First-principles data

[GW (G₀W₀@r²SCAN)] LaScO₃ in R-3c: spectral weight of the quasiparticle peak at the VBM = 0.77, quasi-particle pole strength at the conduction band bottom = 0.80